Ba2SrAg6 intermetallic [#191] by r2SCAN => plasma frequency ω_p 4.01 eV, v_F,rms 7.25 ×10⁵ m/s, resistivity–mean free path product (ρλ) 23.2 ×10⁻¹⁶ Ω m², lowest free-carrier plasma energy 3.11 eV, ω_p,max 4.39 eV, ρλ product along the best axis 20.2 ×10⁻¹⁶ Ω m²
Y3CS2 [#71] by r2SCAN => plasma frequency ω_p 4.16 eV, v_F,rms 7.34 ×10⁵ m/s, resistivity–mean free path product (ρλ) 21.3 ×10⁻¹⁶ Ω m², lowest free-carrier plasma energy 3.80 eV, ω_p,max 4.61 eV, ρλ product along the best axis 18.4 ×10⁻¹⁶ Ω m²